compound & symmetry & system & theory & result & lab value \\
\hline
8H-zinc(II) sulfide & P6_3mc & (10-10) surface plane, outermost layer a half-occupied layer of Zn2S2, subsurface Zn3S3, from the bulk band edges & HSE06 & surface IP 7.0 eV & ZnS (phase not stated): surface ionisation energy = 7.6 eV \\
SrInAlF6 & P312 & on the lattice of CaInAlF6 & r2SCAN & single-crystal elastic constant C11 68.49 GPa; single-crystal elastic constant C12 81.30 GPa; single-crystal elastic constant C13 35.97 GPa; single-crystal elastic constant C33 36.57 GPa; single-crystal elastic constant C44 10.43 GPa & - \\